Simulation summary

We ran HSE06 on YHOSe (#11) (under biaxial strain of -1.5% in the (001) plane) and found that its distance from Se to its farthest first-shell neighbor is 2.953 Å and its strain component in the direction normal to (001) is 1.278 %.
We ran r2SCAN on Ca3MnC (Pmmm) and found that its bulk modulus is 30 GPa.
We ran r2SCAN on Ba2SrMg2 (#65) and found that its mean Bader effective charge Q_B of Ba is 0.67 e, its mean Bader effective charge Q_B of Sr is 1.13 e and its mean Bader effective charge Q_B of Mg is -1.23 e.
We ran r2SCAN+rVV10 shifted to the HSE06 gap on KNpTe2 (#166) and found that its calculated optical absorption onset relative to E_g is 0.56 eV, its optical absorption edge at 10 μm⁻¹ (direct transitions only) is 2.03 eV and its ideal solar conversion efficiency of a 0.5 micron thick PV cell without phonon-assisted absorption is 16.9 %.
We ran r2SCAN on CsAtF2 (R-3m) and found that its VB1–VB2 splitting is 0.00 eV.
We ran r2SCAN on ordered HfGe0.5Si1.5 (#20) and found that its mean E_vac for a set of vacancies is 2.33 eV.
We ran r2SCAN on half-Heusler HfIrBi and found that its rigidity modulus is 62.5 GPa, its Young's modulus is 165 GPa, its negative ratio of transverse to axial strain is 0.32, its D_calc is 14.6 g/cc, its bulk modulus −V(∂P/∂V) is 151 GPa and its universal anisotropy is 0.00.
When ordered Sn0.5Si0.125Ge0.375 (#25) is calculated with rSCAN, the average DOS within approximately ±0.2 eV of the Fermi level is 0.069 states/eV per atom.
We ran r2SCAN on TaMoCrC (P4/nmm) and found that its formation energy is -0.33 eV atom⁻¹.
We ran HSE06 on Ta5Rh (#65) and found that its V/N is 17.2 A^3/atom.
We ran HSE06 on MnRhCoAl (F-43m) and found that its bulk modulus is 138 GPa.
We ran r2SCAN on interfacial bismuth impurity on silicon lattice sites, WSi2(110) on Si(001) (1.12×10¹⁴ cm⁻²) (remark: an idealized interface; this method failed its lab check) and found that its barrier height for electrons (Φ_B,n) is 0.47 eV and its φ_B,p is 0.31 eV.